orthorhombic Sc3Rh4Si4 [Immm, orthorhombic] / r2SCAN / reflectance (450 nm) 49 % / reflectance (550 nm) 49 % / reflectance (633 nm) 53 % / reflectance (650 nm) 52 %
tetragonal Sn4SbAs2 [I-42m, tetragonal] / r2SCAN+SOC / density of states within about 0.4 eV of the Fermi level 0.319 states/eV per atom
MnGa2S4 [P-42m] / r2SCAN / mean electron mass 0.33 electron masses
orthorhombic YCu4Ga [Cmmm, orthorhombic] / PBEsol / lowest optical phonon at the zone centre (negative if imaginary) 92.60 cm⁻¹ / electron-phonon coupling constant λ 0.340 / electrons' mean free path at 300 K 8.954 nm
AgIn(SeO4)2 [C2/m], holes / HSE06 + SOC (remark: The holes are so heavy that they may hop rather than move in bands, which the calculation assumes) / Seebeck coefficient at 600 K (doping 1e+18 per cm³) 788 μV/K / Seebeck coefficient at 600 K (doping 1e+19 per cm³) 589 μV/K / Seebeck coefficient at 600 K (doping 1e+20 per cm³) 390 μV/K / Seebeck coefficient at 600 K (doping 1e+21 per cm³) 188 μV/K
orthorhombic La2Rh [Cmcm, orthorhombic] / r2SCAN / states at the Fermi level 0.91 per eV per atom
orthorhombic RhPt2Cu [Cmmm, orthorhombic] / r2SCAN / bulk modulus 249 GPa
tetragonal RuPdAl2 [P4/mmm, tetragonal] / r2SCAN / resistivity times mean free path along worst axis 24.4 ×10⁻¹⁶ Ω m²
orthorhombic ZrSnSb [Fddd, orthorhombic] / r2SCAN / energy of formation -0.43 eV per atom
tetragonal lanthanum oxyhydride [P4/nmm, tetragonal] / r2SCAN / rms displacement along one axis at 298 K (La) 0.068 Å / rms displacement along one axis at 298 K (O) 0.085 Å / rms displacement along one axis at 298 K (H) 0.150 Å
rhombohedral Ba2NiCu [R3m, rhombohedral] / r2SCAN+rVV10 / nearest neighbours (Ni–Cu) 2.49 Å / nearest neighbours (Ba–Cu) 3.22 Å / nearest neighbours (Ba–Ni) 3.22 Å
hexagonal TiPo [P6_3/mmc, hexagonal] / PBEsol / mean Fermi velocity 1.316 10⁵ m/s
KTaO3/LaAl0.5Y0.5O3 on SrSnO3(001) / a dielectric-dependent hybrid + SOC / hole barrier from the first layer into the second 0.069 eV / calculated first layer's gap 3.658 eV / calculated second layer's gap 6.692 eV
trigonal PbB2O3F2 [P31m, trigonal], hole-type charge carriers / HSE06 + SOC / Seebeck coefficient at 600 K (doping 1e+18 per cm³) 793 μV/K / Seebeck coefficient at 600 K (doping 1e+19 per cm³) 595 μV/K / Seebeck coefficient at 600 K (doping 1e+20 per cm³) 398 μV/K / Seebeck coefficient at 600 K (doping 1e+21 per cm³) 212 μV/K
InGa3Al [C2/m] / r2SCAN / volume 20.1 Å³ per atom
wurtzite GaN [P63mc], Zn on Ga's site next to a vacancy of Ga / HSE06 (remark: Zn_Ga–v_Ga(+1) can rearrange into a lower defect; the host may rearrange around Zn_Ga–v_Ga(+1); Zn_Ga–v_Ga(0) can rearrange into a lower defect; the host may rearrange around Zn_Ga–v_Ga(0); Zn_Ga–v_Ga can rearrange into a lower defect) / transition level above valence band (+1/0) 1.10 eV / transition level below conduction band (+1/0) 2.10 eV